Computed values

r2SCAN gives Re7Ir (P-6m2) (wavelength: 633, thickness: 10) a least plasma energy over polarisations of 5.25 eV, a ratio of the second-greatest to the greatest of the three principal plasma energies of 0.75, a reflectance at 633 nm of 54 %, a plasmonic quality −ε1/ε2 at 633 nm of 0.00, a lightness L* of 78 and a redness a* of 0.00.
r²SCAN+rVV10 predicts that CuHf4S8 (F-43m) has a least plasma energy over polarisations of 2.66 eV, a ratio of the second-greatest to the greatest of the three principal plasma energies of 1, a share of sunlight that a flat surface absorbs of 70 %, a transmittance of daylight through a film 200 nm thick of 5 %, a plasmonic quality −ε1/ε2 at 555 nm of 0.00 and a reflectance at 555 nm of 38 %.